Calculations on Eu2O2S in P-3m1, #164 with r²SCAN+rVV10 yield a volume of the unit cell of 86.80 Å³ and a number of formula units Z of 1.
Calculations on SmNiPdP2 in I-4m2 with r²SCAN yield a volume of the unit cell of 156.4 Å³ and a number of atoms in the cell of 10.
With AM05, we obtain for monoclinic sodium metathioantimonite in C2/c, #15 a volume of the unit cell (16 atoms) of 384.3 Å³.
Calculations on C14H9Cl3N2OS in P-1, #2 with r²SCAN+rVV10 yield a volume of the unit cell (Z = 2) of 730.2 Å³ and a volume per atom of 12.17 Å³.
With GGA-PBEsol, we obtain for HfTi5Fe4Ni2 in I4/mmm, #139 a volume of the unit cell of 313.7 Å³ and a number of formula units Z of 2.
Calculations on Y2MnZnC in P4/mmm with GGA-PBEsol yield a volume of the unit cell (Z = 1) of 88.74 Å³.
With MACE-MPA-0+D3(BJ) (machine-learned potential), we obtain for AuAlS2 in I-42d (remark: doubtful: it relaxed to a cell whose proportions differ from the given one's by over 8%) a volume of the unit cell (Z = 4) of 328.3 Å³.
Calculations on ScCuIn in Pmma, #51 with r²SCAN yield a volume of the unit cell (Z = 6) of 333.9 Å³ and a volume per atom of 18.55 Å³.
With r²SCAN, we obtain for Ba2Ga3Si in Amm2 a volume of the unit cell (12 atoms) of 334.0 Å³.
Calculations on TiTe2 in P63mc with optPBE-vdW yield a volume of the unit cell (Z = 2) of 172.9 Å³ and a volume per atom of 28.82 Å³.
With PET-OMat-S (machine-learned potential), we obtain for thallium lead triiodide in I4/mcm, #140 a volume of the unit cell (Z = 4) of 949.6 Å³.
Calculations on Pd4In3GaSb4 in P-43m with r²SCAN yield a volume of the unit cell (12 atoms) of 265.0 Å³ and a volume per atom of 22.08 Å³.